At the r2SCAN level, the (100) ordered Ba0.25Sr0.75TiO3 surface in P4/mmm (top layer BaSr3O4, then Ti4O8 and, on the other side, top layer Ti4O8, then BaSr3O4) shows a mean surface energy of 1.21 J/m², a filled surface states above valence top of 1.11 eV and a mean tensile surface stress averaged over directions of 2.1 N/m.
At the r2SCAN level, the (001) Ba6Ag2N surface in P2_1/c (top layer Ba, then 2 Ag and, on the other side, top layer 2 Ba, then N, 2 Ba, Ba, 2 Ag, Ba and 2 Ba) shows a mean surface energy of 0.38 J/m² and a mean tensile surface stress averaged over directions of 0.3 N/m.
According to r2SCAN, the (100) half-Heusler HfRuSb surface (top layer Ru, then HfSb and, on the other side, top layer HfSb, then Ru) has a mean surface energy of 1.60 J/m² and a mean tensile surface stress averaged over directions of 2.5 N/m.
At the r2SCAN level, the (0001) surface of BaGaGe in P63/mmc (ending in Ba over Ga and, on the other side, ending in Ga over Ge) shows a mean surface energy of 0.84 J/m² and a mean tensile surface stress averaged over directions of 0.4 N/m.
At the r2SCAN level, the (101) ScCuAu surface in I4mm (top layer Cu, then Au and, on the other side, top layer Sc, then Au) shows a mean surface energy of 1.73 J/m² and a mean tensile surface stress averaged over directions of 1.3 N/m.
According to r2SCAN, the (001) surface of Sr2Fe2OSe2F2 in I4/mmm (ending in half a plane of Se over Sr and, on the other side, ending in half a plane of Se over Fe2O) has a mean surface energy of 0.92 J/m², a filled surface states above valence top of 0.16 eV and a mean tensile surface stress averaged over directions of 0.2 N/m.
According to r2SCAN, a (10-11)-oriented surface of CsPb(CO3)F (cesium lead fluorocarbonate) in P-6m2 (top layer F, then Pb and, on the other side, top layer 2 O, then C) has a mean surface energy of 0.27 J/m² and a mean tensile surface stress averaged over directions of 0.1 N/m.
At the r2SCAN level, the (001) surface of LaIrAs in I41md (ending in half a plane of La over As and, on the other side, ending in half a plane of La over Ir) shows a mean surface energy of 1.47 J/m² and a mean tensile surface stress averaged over directions of -0.6 N/m.
According to r2SCAN, the (0001) surface of 3R-AgNiO2 in R-3m (ending in Ag over O and, on the other side, ending in O over Ni) has a mean surface energy of 1.33 J/m² and a mean tensile surface stress averaged over directions of 3.4 N/m.
At the r2SCAN level, a (100)-oriented surface of V6O13 (hexavanadium tridecaoxide) in C2/m (top layer O, then O and V and, on the other side, top layer O, then V) shows a mean surface energy of 0.98 J/m² and a mean tensile surface stress averaged over directions of -0.4 N/m.
At the r2SCAN+U level, the (001) BaMoOF4 surface in Pbcm (top layer O, then F and, on the other side, top layer F, then BaMoF2) shows a mean surface energy of 0.55 J/m² and a mean tensile surface stress averaged over directions of 0.2 N/m.
At the r2SCAN+rVV10 level, the (100) Cs3AlP2 surface in P2_1/c (top layer Cs, then Cs and Cs and, on the other side, top layer Cs, then Cs and P) shows a mean surface energy of 0.33 J/m², a filled surface states above valence top of 0.27 eV, an empty surface states below conduction bottom of 0.36 eV and a mean tensile surface stress averaged over directions of 0.3 N/m.
At the r2SCAN level, the (111) kappa-Co3AlC surface (top layer C, then Co3Al and, on the other side, top layer Co3Al, then C) shows a mean surface energy of 2.42 J/m² and a mean tensile surface stress averaged over directions of 1.9 N/m.
At the r2SCAN level, the (0001) Ti9O2N4 surface in P-3c1 (top layer half a layer of O, then N and, on the other side, top layer half a layer of O, then 3 Ti) shows a mean surface energy of 2.66 J/m² and a mean tensile surface stress averaged over directions of 0.3 N/m.
At the r2SCAN level, the (010) YPt2Si surface in Pnma (top layer half a layer of Pt, then Pt and, on the other side, top layer half a layer of Pt, then YSi) shows a mean surface energy of 1.87 J/m² and a mean tensile surface stress averaged over directions of -0.1 N/m.
At the r2SCAN level, the (0001) Ni3Ir2 surface in R-3m (top layer Ir, then Ni and Ir and, on the other side, top layer Ni, then Ni) shows a mean surface energy of 2.10 J/m² and a mean tensile surface stress averaged over directions of 3.1 N/m.